Computed values

compound; space group; functional; result
Ba₆RhS₂Cl₃; C2/m; r²SCAN+rVV10; net magnetization 0.07 μB per atom
TaIrTe₄; Cm; HSE06 hybrid DFT; bandgap calculated with spin–orbit coupling (SOC) 0.00 eV